Hf2La2O5Se2 (I4/mmm, #139) / r²SCAN+rVV10 / volume of the unit cell (22 atoms): 404.7 Å³
Hf-Cu-Al compound Hf2CuAl (Amm2, #38) / r²SCAN / volume of the unit cell: 143.8 Å³ / number of atoms in the cell: 8 / volume per atom: 17.98 Å³
N4OTi5 (Immm, #71) / r²SCAN / cell volume V (Z = 2): 190.4 Å³
AsBiMnO5 (P-1, #2) / r²SCAN / conventional cell volume (Z = 2): 221.8 Å³ / volume per atom: 13.87 Å³